DFT results

Compound & Space group & Case & Functional & Remark & Highest zone-center phonon [cm-1] \\
\hline
NaLiSrBr4 & Cm & - & HSE06 & without LO-TO splitting & 281 \\
AgAuN4Te2 & P-1 & +0.75% [010] uniaxial strain & HSE06+D3 & without LO-TO splitting & 2547 \\